Simulation summary

When CsCN<sub>5</sub> [P2<sub>1</sub>/c] is calculated with HSE06, the calculated least direct gap is 3.59 eV and the calculated band gap with spin-orbit coupling is 3.56 eV.
When Tl<sub>2</sub>O [P-3m1] is calculated with HSE06, the calculated least direct gap is 1.23 eV.